1. Li<sub>5</sub>Ge<sub>4</sub> (Amm2): DFT-PBEsol magnetization M 0.00 μB per atom
2. Sn<sub>2</sub>MoWO<sub>8</sub> (Imm2), 1/1 superlattice: DFT-r2SCAN magnetization M 0.33 μB per atom
3. W2NCl8 (P-1): r²SCAN+U+rVV10 magnetization M 0.09 μB per atom
4. Y3ONS2 (C2/m): DFT-r2SCAN magnetization M 0.00 μB per atom
5. AgIn<sub>2</sub>Se<sub>4</sub> (I-4): r²SCAN+rVV10 magnetization M 0.00 μB per atom
6. FeIr<sub>2</sub>Co (Pmmn), (001)-plane biaxial strain: +2%, cell clamped out of plane: DFT-r2SCAN magnetization M 1.07 μB per atom
7. CsLiBr2 (P4/nmm): r²SCAN+rVV10 magnetization M 0.00 μB per atom
8. CoC<sub>2</sub>N<sub>2</sub>S<sub>2</sub> (P-1): DFT-HSE06 magnetization M 0.00 μB per atom
9. Co<sub>6</sub>NiGe<sub>4</sub> (P3m1): MVS magnetization M 0.60 μB per atom
10. Co3CuMg2 (P3m1), at 4.5 GPa: GAM magnetization M 0.84 μB per atom
11. Ag<sub>2</sub>TcBr<sub>6</sub> (P-31m): DFT-r2SCAN magnetization M 0.00 μB per atom
12. PuBrCl<sub>2</sub> (Cc): r²SCAN+rVV10 magnetization M 1.25 μB per atom
13. Ti<sub>3</sub>Ag (Pm-3n): DFT-r2SCAN magnetization M 0.00 μB per atom
14. Mg<sub>2</sub>(SO<sub>4</sub>)S (Pna2<sub>1</sub>): r²SCAN+rVV10 magnetization M 0.00 μB per atom
15. Sr<sub>2</sub>CrNbO<sub>6</sub> (C2/m): r²SCAN+rVV10 (remark: not the ground state) magnetization M 0.30 μB per atom
16. Yb<sub>2</sub>Te<sub>4</sub>SO<sub>14</sub> (P-1): DFT-r2SCAN magnetization M 0.00 μB per atom
17. Ni<sub>2</sub>Li (P-3m1): DFT-r2SCAN (remark: doubtful) magnetization M 0.39 μB per atom
18. Ag8Cu8Al16GeS31 (Cm): r²SCANh magnetization M 0.00 μB per atom
19. Cs<sub>3</sub>Sc<sub>3</sub>NpS<sub>8</sub> (R-3m): r²SCAN+rVV10 magnetization M 0.00 μB per atom
20. MnBr<sub>2</sub>Cl (Pnna): r²SCAN+U+rVV10 magnetization M 1.00 μB per atom
21. beta-Ga2Se3 (Cc): DFT-HSE06 magnetization M 0.00 μB per atom
22. Co<sub>2</sub>IrO<sub>4</sub> (P-3m1): r²SCAN+U (remark: the magnetic order is undecided) magnetization M 0.00 μB per atom
23. Ag2Ge2Sm (I4/mmm), +2% (001) biaxial strain: mTASK magnetization M 1.15 μB per atom
24. Mn<sub>2</sub>Pd<sub>2</sub>PtAu<sub>2</sub> (C2/m): DFT-r2SCAN magnetization M 0.00 μB per atom
25. Rb<sub>2</sub>VCl<sub>3</sub>F (Immm), +1.6% [001] uniaxial strain: DFT-r2SCAN (remark: not the ground state) magnetization M 0.43 μB per atom
26. TiCo<sub>6</sub>Ge<sub>6</sub> (P6/mmm): DFT-r2SCAN magnetization M 0.00 μB per atom
27. BiCuOSe (P4/nmm): DFT-r2SCAN magnetization M 0.00 μB per atom
28. FeCo<sub>4</sub>Ge<sub>3</sub> (P4/mmm): DFT (LDA) magnetization M 0.77 μB per atom
29. VP (P-6m2): r²SCAN+rVV10 magnetization M 0.00 μB per atom
30. Am(BF<sub>4</sub>)<sub>3</sub> (P6<sub>3</sub>/m): DFT-r2SCAN magnetization M 0.38 μB per atom
31. Lu2Sc2C3 (I213): r²SCAN+rVV10 magnetization M 0.00 μB per atom
32. tetragonal LiMnO<sub>2</sub> (I4<sub>1</sub>/amd): r²SCAN+U magnetization M 0.00 μB per atom